Task: estimate the PBEsol on HSE06 bands+SOC result for Zn2SSe in P-4m2.
Answer: electron mobility at 300 K (mean over directions) 550.3 cm²/(V s), electron mobility at 300 K (in the basal plane) 551.1 cm²/(V s), electron mobility at 300 K (along c) 548.7 cm²/(V s), electron mobility at 300 K (in the strained plane, on average) 551.1 cm²/(V s), electron mobility at 300 K (normal to the strained plane) 548.7 cm²/(V s) and hole mobility at 300 K (mean over directions) 71.06 cm²/(V s)

Q: What does PBEsol on HSE06 bands+SOC give for BN in P-6m2 (pressure: 6 GPa)?
A: The electron mobility at 300 K (mean over directions) is 96.52 cm²/(V s), the electron mobility at 300 K (in the basal plane) is 126.0 cm²/(V s), the electron mobility at 300 K (along c) is 37.65 cm²/(V s), the hole mobility at 300 K (mean over directions) is 68.61 cm²/(V s), the hole mobility at 300 K (in the basal plane) is 94.09 cm²/(V s) and the hole mobility at 300 K (along c) is 17.67 cm²/(V s).
Experiment gives BN (cubic, F-43m) a hole mobility of 500 cm²/(V s) (300 K, p-type, acceptor concentration 5e18 cm-3). Experiment gives BN (cubic, F-43m) at ambient pressure an electron mobility of 200 cm²/(V s) (300 K) and a hole mobility of 500 cm²/(V s) (300 K). Experiment gives BN (zincblende, F-43m) an electron mobility of 200 cm²/(V s) (n-type, highest achieved, donor density 6e16 cm-3).

Q: What does PBEsol on HSE06 bands+SOC give for InGaN2 in P3m1 ((0001) plane strained biaxially by -3%)?
A: The electron mobility at 300 K (mean over directions) is 1495 cm²/(V s), the electron mobility at 300 K (in the strained plane, on average) is 1302 cm²/(V s), the electron mobility at 300 K (normal to the strained plane) is 1882 cm²/(V s), the hole mobility at 300 K (mean over directions) is 46.46 cm²/(V s), the hole mobility at 300 K (in the strained plane, on average) is 53.86 cm²/(V s) and the hole mobility at 300 K (normal to the strained plane) is 31.64 cm²/(V s).

Q: What does PBEsol on HSE06 bands+SOC give for wurtzite InN in P63mc?
A: The electron mobility at 300 K (mean over directions) is 4926 cm²/(V s), the electron mobility at 300 K (in the basal plane) is 5154 cm²/(V s), the electron mobility at 300 K (along c) is 4472 cm²/(V s), the hole mobility at 300 K (mean over directions) is 51.60 cm²/(V s), the hole mobility at 300 K (in the basal plane) is 56.64 cm²/(V s) and the hole mobility at 300 K (along c) is 41.53 cm²/(V s).
In the lab, InN (P63mc) shows an electron mobility of 3300 cm²/(V s), an electron mobility of 3200 cm²/(V s) (wurtzite, 298 K, low doping) and a hole mobility of 30 cm²/(V s) (wurtzite, 300 K).